Calculated properties

According to r2SCAN+rVV10, LaSiBi (Cmcm, #63) has a volume of the conventional unit cell of 334.3 Å³ and a number of formula units Z of 4.
At the r2SCAN level, CsMg6Ti11Cd3ZnB30 (P3m1, #156) shows a volume of the conventional unit cell of 551.7 Å³ and a number of formula units Z of 1.
According to rSCAN, LaCu5 (F-43m, #216) has a volume of the conventional unit cell of 366.7 Å³, a number of formula units Z of 4 and a volume per atom of 15.28 Å³.
According to r2SCAN, MgBiS2I (C2/m, #12) has a volume of the conventional unit cell of 522.3 Å³, a number of atoms in the cell of 20 and a volume per atom of 26.11 Å³.
At the r2SCAN+rVV10 level, GdZnGa3 (Pm-3m, #221) shows a volume of the conventional unit cell of 277.5 Å³, a number of formula units Z of 3 and a volume per atom of 18.50 Å³.
At the r2SCAN+D3(BJ) level, CaAgTeI (R-3m) shows a volume of the conventional unit cell (hexagonal axes, Z = 6) of 771.8 Å³ and a volume per atom of 32.16 Å³.
According to MACE-MPA-0 (machine-learned potential), BaCaPt (P4/nmm) has a volume of the conventional unit cell of 192.2 Å³ and a number of formula units Z of 2.
At the PBEsol level, hcp Ti shows a volume of the conventional unit cell (2 atoms) of 33.45 Å³.
According to r2SCAN, Zn23SiS24 (Cm, #8) has a volume of the conventional unit cell of 1898 Å³ and a number of formula units Z of 2.
According to r2SCAN+D3(BJ), Sn3S5Se (P3m1, #156) has a volume of the conventional unit cell (Z = 1) of 211.3 Å³.
At the LDA level, CsScTe2 (P63/mmc, #194) shows a volume of the conventional unit cell of 265.8 Å³ and a number of formula units Z of 2.
According to PBE, BaZnAsH (P3m1) has a volume of the conventional unit cell (4 atoms) of 83.76 Å³.
According to PET-OMat-S (machine-learned potential), B2S2Te (I41md, #109) has a volume of the conventional unit cell of 341.2 Å³ and a number of atoms in the cell of 20.
At the PBE level, MgCdCo2O4 (P3m1, #156) (remark: not the ground state) shows a volume of the conventional unit cell of 208.9 Å³ and a number of formula units Z of 2.
According to HSE06, Hg7Se6Te (R3m, #160) has a volume of the conventional unit cell (hexagonal axes, 42 atoms) of 1272 Å³.
At the PBEsol level, LuCN2F (Cmcm) shows a volume of the conventional unit cell of 221.6 Å³ and a number of formula units Z of 4.
According to PET-MAD-S 1.6+D3(BJ) (machine-learned potential), B2 RbBr has a volume of the conventional unit cell of 68.48 Å³ and a number of atoms in the cell of 2.
According to r2SCAN, KPH2S2 (C2/c) has a volume of the conventional unit cell (24 atoms) of 531.8 Å³.
According to PBE0, Na7EuBe8SiO4(AsO4)7 (C2, #5) has a volume of the conventional unit cell (112 atoms) of 1380 Å³.
At the r2SCAN level, Hf2Ta2Al3 (P6/mmm, #191) shows a volume of the conventional unit cell of 124.0 Å³ and a number of formula units Z of 1.
At the HSE06 level, Sr2Au2AsPO8 (Amm2) shows a volume of the conventional unit cell (28 atoms) of 415.7 Å³.
At the PET-MAD-S 1.6 (machine-learned potential) level, bcc In shows a volume of the conventional unit cell (2 atoms) of 52.85 Å³.
According to r2SCAN+rVV10, Cs2UNp2S6 (C2/m, #12) has a volume of the conventional unit cell of 712.6 Å³, a number of atoms in the cell of 22 and a volume per atom of 32.39 Å³.
At the MACE-MPA-0 (machine-learned potential) level, AgSeO3 (P21/m, #11) shows a volume of the conventional unit cell (20 atoms) of 272.1 Å³.
At the r2SCAN level, MgCdSn2O6 (R3, #146) shows a volume of the conventional unit cell (hexagonal axes) of 363.5 Å³ and a number of atoms in the cell of 30.
At the vdW-DF2 level, Pr3Ga3Ge2O10S3 (P-62c, #190) shows a volume of the conventional unit cell of 708.5 Å³ and a number of atoms in the cell of 42.
At the PET-OMat-S (machine-learned potential) level, CaFeAs2O6 (R3) shows a volume of the conventional unit cell (hexagonal axes) of 459.5 Å³, a number of formula units Z of 3 and a volume per atom of 15.32 Å³.
According to PBEsol, La4Zn2O (I4/mmm) has a volume of the conventional unit cell (Z = 2) of 361.1 Å³ and a volume per atom of 25.80 Å³.
At the PBEsol level, K4CdAs2 (R-3m, #166) shows a volume of the conventional unit cell (hexagonal axes, Z = 3) of 788.9 Å³.
At the PBEsol level, TiWCo2Si4 (P2/m) shows a volume of the conventional unit cell (Z = 1) of 102.5 Å³ and a volume per atom of 12.81 Å³.
At the BEEF-vdW level, ThFeAsN (P4/nmm, #129) shows a volume of the conventional unit cell (Z = 2) of 143.5 Å³.
At the r2SCAN+rVV10 level, RuGe (P6/mmm, #191) shows a volume of the conventional unit cell of 98.93 Å³ and a number of formula units Z of 3.